First-principles data

Electron carriers in AgP3Se6 (C2, #5) was studied in r2SCAN + SOC (remark: The undoped crystal's own electrons and holes change the coefficient by 10 μV/K or more up to 10¹⁸ per cm³ at 900 K, and the second set's often at heavier doping and lower temperature too. Those values hang on the gap, and on giving electrons and holes the same relaxation time. r2SCAN usually makes a gap too narrow. HSE06 gives these bands a gap of 1.38 eV), where its thermopower S with 1e+18 carriers/cm³ at 900 K equals -593 μV K⁻¹, its thermopower S with 1e+19 carriers/cm³ at 900 K equals -470 μV K⁻¹, its thermopower S with 1e+20 carriers/cm³ at 900 K equals -279 μV K⁻¹ and its thermopower S with 1e+21 carriers/cm³ at 900 K equals -113 μV K⁻¹.
Within r2SCAN meta-GGA, ScMgCu4In2 (P4/mmm) is found to have a free-carrier plasma energy without interband screening of 4.81 eV, a lowest bare plasma energy over all polarisations of 4.36 eV, a lowest plasmon energy of 12.83 eV, a −ε′/ε″ (633 nm) of 0.29, a solar energy absorption of an opaque layer of 37 % and a luminous transmittance of a 10 nm thick film of 24 %.
K3VO3Se (R3c) was studied in r2SCAN meta-GGA, where its VB1–VB2 splitting equals 0.00 eV.
Hole carriers in LaP7 (P2_1/c, #14) was studied in HSE06 + SOC, where its maximum PF/τ at room temperature equals 14 ×10¹⁰ W/(m K² s), its maximum PF/τ at 600 K equals 22 ×10¹⁰ W/(m K² s) and its maximum PF/τ at 900 K equals 25 ×10¹⁰ W/(m K² s).
When Y2SiO5 (C2/c) is measured, the density is 4.54 g/cm³. X2-Y2SiO5 (C2/c, #15) was studied in r2SCAN meta-GGA, where its mass per unit volume equals 4.43 g cm⁻³, its decomposition energy (negative if stable) equals -36 meV/atom and its crystal binding energy relative to isolated atoms equals 7.04 eV atom⁻¹.
FeIr3 (Imm2, #44) was studied in r2SCAN meta-GGA, where its average partial charge on iron by Bader partitioning equals 0.83 e and its average partial charge on iridium by Bader partitioning equals -0.28 e.
YVFe4 (F-43m, #216) was studied in r2SCAN meta-GGA, where its principal EFG component V_zz at the Y site equals 0.00 ×10²¹ V/m², its principal EFG component V_zz at the V site equals 0.00 ×10²¹ V/m², its principal EFG component V_zz at the Fe site equals -8.34 ×10²¹ V/m² and its quadrupole asymmetry parameter for iron equals 0.00.
CuWO4 (P-1) (at 300 K) was studied in r2SCAN meta-GGA, where its intragrain lattice thermal conductivity along a for a grain size of 100 nm equals 3.3 W m⁻¹ K⁻¹, its intragrain lattice thermal conductivity along b for a grain size of 100 nm equals 2.9 W m⁻¹ K⁻¹ and its intragrain lattice thermal conductivity along c for a grain size of 100 nm equals 3.5 W m⁻¹ K⁻¹.
Within r2SCAN shifted to the HSE06 gap + SOC, Ba2AtBrF2 (P4mm, #99) is found to have a long-wavelength index of refraction of 1.89, an ε_inf of 3.56, a refractive index at a wavelength of 589 nm of 1.93, an optical birefringence (λ → ∞) of 0.024, an optical birefringence at 589 nm of 0.026 and an Abbe number of 27.
Within HSE06 + SOC, electron carriers in BaIn2Se2S2 (Cccm, #66) is found to have a thermopower S with 1e+18 carriers/cm³ at 600 K of -476 μV K⁻¹, a thermopower S with 1e+19 carriers/cm³ at 600 K of -289 μV K⁻¹ and a thermopower S with 1e+20 carriers/cm³ at 600 K of -161 μV K⁻¹.
Within CHGNet 0.3.0+D3(BJ) (machine-learned potential), C4H21NO6 (P2_1/m, #11) (0.5 GPa) is found to have a minimum optical phonon frequency ω_min at the Γ point (imaginary modes negative) of 38.93 cm-1.
Within HSE06 hybrid DFT, Y2CuO4 (I4/mmm, #139) is found to have a computed energy gap of 2.57 eV.